crystal, symmetry, theory, remark, result
NaYTe2, "R-3m, rhombohedral", r2SCAN, -, unit cell volume (hexagonal axes) 381.4 Å³; number of atoms in the cell 12
Mg6As2BiSb, "C2, monoclinic", PBE, -, unit-cell volume 545.0 Å³; number of atoms in the cell 20; volume per atom 27.25 Å³
NaAgLi2Se2, "P-4m2, tetragonal", AM05, -, unit cell volume (Z = 1) 125.2 Å³; volume per atom 20.87 Å³
rock salt SrTe, -, PBE+D3(BJ), -, cell volume (8 atoms) 288.8 Å³
Y3Au, "Pnma, orthorhombic", r2SCAN, -, unit-cell volume (16 atoms) 465.4 Å³
ZnGaGeP3, "Cm, monoclinic", HSE06, -, unit cell volume 243.0 Å³; number of atoms in the cell 12
La2ThO4Se, "P4/mmm, tetragonal", r2SCAN, -, volume of the conventional unit cell (Z = 1) 146.8 Å³
CsCl-type PdLi, Pm-3m, r2SCAN, -, unit-cell volume 25.90 Å³; number of atoms in the cell 2
ordered Cd0.2Zn0.8O, "I-4m2, tetragonal", LDA, -, conventional cell volume (20 atoms) 245.2 Å³; volume per atom 12.26 Å³
Mn2RuP3, "Pnma, orthorhombic", r2SCAN, -, unit-cell volume (Z = 4) 310.8 Å³
MgZn3O4, C2/m, SevenNet-l3i5 (machine-learned potential), -, conventional cell volume 161.0 Å³; number of formula units Z 2; volume per atom 10.06 Å³
TiMnIrCu, "P4_2/mmc, tetragonal", r2SCAN, doubtful, conventional cell volume (Z = 2) 110.0 Å³; volume per atom 13.75 Å³
TiNbSnB3, P-6m2, r2SCAN, -, unit cell volume 143.0 Å³; number of atoms in the cell 12
Sc2InGaS6, Pm, optB88-vdW, -, conventional cell volume 237.5 Å³; number of formula units Z 1
MnCoGe, "P6_3/mmc, hexagonal", LDA, -, cell volume (Z = 2) 67.68 Å³
stannite Cu2CdSiTe4, I-42m, LDA, -, volume of the unit cell 435.1 Å³; number of formula units Z 2; volume per atom 27.19 Å³
Nb5B2As, I4/mcm, r2SCAN, -, unit cell volume 457.6 Å³; number of formula units Z 4; volume per atom 14.30 Å³
GeSi, "R-3m, rhombohedral", r2SCAN, -, cell volume (hexagonal axes) 256.1 Å³; number of formula units Z 6
AuTaO3, "R-3c, rhombohedral", N12, -, unit cell volume (hexagonal axes) 359.1 Å³; number of atoms in the cell 30; volume per atom 11.97 Å³
AlInGa2As4, "P-42m, tetragonal", LDA, -, unit cell volume 186.6 Å³; number of formula units Z 1
NaGdO2, "I4_1/amd, tetragonal", r2SCAN, -, unit cell volume 226.6 Å³; number of formula units Z 4
B2 OsSi, -, LDA, -, cell volume V 24.88 Å³; number of formula units Z 1
Ho2NiPt6, "R-3m, rhombohedral", r2SCAN, -, "conventional cell volume (hexagonal axes, 27 atoms) 470.1 Å³"
SnO2, "Pbca, orthorhombic", PBE, -, conventional cell volume 316.6 Å³; number of formula units Z 8